{"formula": "trigonal Zr₃MoAl₂N₂", "sg": "P3m1", "case": "point defect Hf_Zr (site 1 of 3), 1 of 12 replaced", "xc": "r²SCAN+SOC", "density of states N(E) averaged over approximately EF ± 0.4 eV [states/eV per atom]": 0.414}
{"formula": "InBr2", "sg": "Pnna", "xc": "r²SCAN+rVV10", "bulk modulus B [GPa]": 16}
{"formula": "Fm-3m CaS(100) on I4mm Pb2ZrTiO6(110) [perovskite (100)]", "xc": "r²SCAN+rVV10", "work per unit area to separate the interface into two free surfaces [J/m^2]": 1.68, "closest atomic contact across the interface [angstrom]": 2.45, "interface dipole [eV]": 0.532}
{"formula": "monoclinic MgCoSn₃", "sg": "C2/m", "xc": "r2SCAN meta-GGA", "Co–Sn nearest-neighbor distance [angstrom]": 2.49, "Mg–Co nearest-neighbor distance [angstrom]": 2.60}